According to r2SCAN meta-GGA, WC-type TaAs has a formation energy per atom of -0.64 eV per atom. At the r²SCAN+D3 level, TaAs2S2 (R3m, No. 160) shows a site magnetic moment (max.) of 0.25 μB, an absolute DOS spin polarization at EF of 33 % and an energy of the lowest non-ferromagnetic order relative to the ferromagnetic state of 4 meV per magnetic atom.